Calculated properties

| compound | symmetry | method | volume of the conventional unit cell (24 atoms) [Å³] |
|---|---|---|---|
| orthorhombic Mn₂PtNi₉ | Cmmm, #65 | r2SCAN | 275.8 |